Computed values

Compound; Space group; Theory; Result
rhombohedral Ca2YSbO6; R-3; r²SCAN; unit cell volume (hexagonal axes, 30 atoms) 401.7 Å³
rhombohedral Sr3La2Co4FeO15; R3m; r²SCAN; "unit cell volume (hexagonal axes) 831.0 Å³; number of atoms in the cell 75"
cubic RuCu2Ag; F-43m; HSE06; "volume of the conventional unit cell 231.3 Å³; number of formula units Z 4"
tetragonal PbSi6C7; I-4m2; PET-OMat-S (machine-learned potential); unit-cell volume (Z = 2) 320.3 Å³
trigonal BaMgIn3Ga; P3m1; r²SCAN; "conventional cell volume 166.6 Å³; number of formula units Z 1"
CuAsS2; I-42d; r2SCANh; "cell volume 336.8 Å³; number of atoms in the cell 16; volume per atom 21.05 Å³"
tetragonal PdPt4Cu4; I4/mmm; r²SCAN; conventional cell volume (Z = 2) 247.3 Å³
orthorhombic ordered W0.25Mo0.75S2; Imm2; PBE+D3(BJ); "unit cell volume 415.3 Å³; number of atoms in the cell 24"
orthorhombic CsCuHfSe3; Cmcm; r2SCAN+rVV10; cell volume (Z = 4) 624.5 Å³
triclinic ZrAuGaSn; P-1; HSE06; "cell volume V 76.89 Å³; number of formula units Z 1"
SbSe; P63/mmc; PET-OMat-S (machine-learned potential); volume of the conventional unit cell (Z = 2) 103.5 Å³
monoclinic Fe4AlGe; C2/m; r²SCAN; "unit cell volume (12 atoms) 148.9 Å³; volume per atom 12.41 Å³"
tetragonal MgZnSi2As4; I-4; PBEsol; "unit cell volume 357.1 Å³; number of atoms in the cell 16; volume per atom 22.32 Å³"
rhombohedral La2Ag4SnGa; R-3m; PET-MAD-S 1.6 (machine-learned potential); "unit cell volume (hexagonal axes) 541.0 Å³; number of atoms in the cell 24"
hexagonal ZnTe; P6422; PBE; volume of the unit cell (Z = 3) 159.8 Å³
tetragonal Cs2NbO3F; I4mm; LAK; "volume of the conventional unit cell (Z = 2) 262.9 Å³; volume per atom 18.78 Å³"